First-principles data

[HSE06] ScPdGa₅ (space group P4/mmm): unit cell volume = 121.4 Å³, number of atoms in the cell = 7, volume per atom = 17.35 Å³
[HSE12+SOC] NbSi₂C₃ (space group P6₃mc): unit cell volume (12 atoms) = 138.0 Å³